First-principles data

fcc Ir [Fm-3m] by DFT (LDA) => volume of the unit cell (4 atoms) 55.45 Å³
stishovite (SiO₂) [No. 136] by MACE-MPA-0 (machine-learned potential) => volume of the unit cell 48.73 Å³, number of atoms in the cell 6, volume per atom 8.122 Å³
GdSeI [No. 59] by r²SCAN+rVV10 => volume of the unit cell (6 atoms) 215.6 Å³
CsBrF₂ [No. 12] by DFT (r2SCAN) => volume of the unit cell (8 atoms) 248.5 Å³